Hf₄Ta₂GaC₅ in P6₃/mmc by r2SCAN => E_form -0.9 eV per atom
Rb₂K₂HgP₂ in R3̄m by r2SCAN+rVV10 => E_form -0.5 eV per atom
RbFeF₄ in P4/mmm by r2SCAN+U => E_form -2.8 eV per atom
La₃Cu₂Zn₂As₄ in P3̄m1 by r2SCAN => E_form -0.9 eV per atom
NiAs-type ScTe by r2SCAN => E_form -1.4 eV per atom
Cs₂PbSe₂S in C2/m by r2SCAN+rVV10 => E_form -0.9 eV per atom
In₃Sn in P6₃/mmc by r2SCAN => E_form 0.1 eV per atom
YAlN2 in P3121 by r2SCAN => E_form -1.7 eV per atom
Zr6GaSi in P-6m2 by HSE06 (remark: doubtful: it includes the strain energy of another functional's geometry) => E_form -0.4 eV per atom
Pb₂ZnSnS₄ in Pmm2 by r2SCAN => E_form -0.6 eV per atom
Au₆In₂Sb in P3̄m1 by r2SCAN => E_form -0.1 eV per atom
Ni2In-type CaF₂ by r2SCAN => E_form -4.1 eV per atom; vs experiment: CaF2 (fluorite, Fm-3m): formation enthalpy = -1219.6 kJ/mol (298.15 K)
KI₄ in P1 by r2SCAN+rVV10 => E_form -0.6 eV per atom
YScSi in I4/mmm by rMS-RPBEl (remark: doubtful: it includes the strain energy of another functional's geometry) => E_form -0.7 eV per atom
Ga2Al3As5 in I-4m2 by PBEsol => E_form -0.4 eV per atom
CrFeSi₂ in Fm3̄m by LDA (remark: doubtful) => E_form -0.3 eV per atom